## C in Au at 500 K
r²SCAN results
intergranular segregation free energy: -0.330 eV
E_seg,min: -0.518 eV
solute-induced volume change ΔV per solute atom: 14.016 Å^3

## Tc solute in Ag at 900 K
r²SCAN results
intergranular segregation free energy: -0.077 eV
E_seg,min: -0.057 eV
solute-induced volume change ΔV per solute atom: -0.442 Å^3